Computed values

r²SCAN run on GdSnGe [#63] finished: net magnetic moment = 0.00 μB per formula unit
r2SCAN+U run on ErMn7O12 [#204] (remark: 4f moments left out) finished: net magnetic moment = 28.0 μB per formula unit
GGA-PBEsol run on DyTlSe2 [#166] (remark: other calculations of this phase find no net moment) finished: net magnetic moment = 4.92 μB per formula unit
r²SCAN run on SrZrGe2O7 [#5] finished: net magnetic moment = 0.00 μB per formula unit
r2SCAN+rVV10 run on Zr2SnS6 [P-3m1] finished: net magnetic moment = 0.00 μB per formula unit
r²SCAN run on CuMn7O12 [#204] finished: net magnetic moment = 26.0 μB per formula unit
r²SCAN run on BaPb(CO3)2 [#6] finished: net magnetic moment = 0.00 μB per formula unit
GGA-PBEsol run on Cd2Mn3Te5 [#160] (remark: not the ground state) finished: net magnetic moment = 15.00 μB per formula unit